According to DFT (PBEsol), RbSe<sub>2</sub> [I4/mmm] has a density of 4.135 g/cm³, a mean distance to the nearest neighbour of 2.631 Å, a lattice constant a of 4.682 Å, a lattice constant c of 8.917 Å and a mean distance from the Se site to its first shell of neighbours of 2.290 Å.